formula	space group	functional	result
Ba2Rh2Al	R-3m	DFT (PBEsol)	volume of the conventional unit cell (hexagonal axes, 15 atoms) 468.6 Å³; volume per atom 31.24 Å³
TlHgBr3	Pm-3m	optB88-vdW	volume of the conventional unit cell (5 atoms) 171.5 Å³; volume per atom 34.29 Å³
tellurium trioxide	C2/c	r2SCANh	volume of the conventional unit cell 436.2 Å³; number of atoms in the cell 32
antifluorite Mg2Sn	Fm-3m	vdW-DF2	volume of the conventional unit cell (Z = 4) 334.4 Å³; volume per atom 27.86 Å³
MgSc2Pd3	P4/mmm	HSE06 hybrid DFT	volume of the conventional unit cell (6 atoms) 104.3 Å³
KSrZrNbO6	F-43m	r2SCAN meta-GGA	volume of the conventional unit cell 542.2 Å³; number of atoms in the cell 40; volume per atom 13.55 Å³
CsSb2Br5Cl2	Fmm2	r2SCAN+rVV10	volume of the conventional unit cell (40 atoms) 1406 Å³
Zr4NiPd	P4/mmm	r2SCAN meta-GGA	volume of the conventional unit cell 115.6 Å³; number of formula units Z 1